Simulation summary

- Co$_{3}$Pt in I4/mmm, tetragonal, -4.5% uniaxial strain along [001]: DFT-PBEsol uniaxial stress (tension positive) -8.642 GPa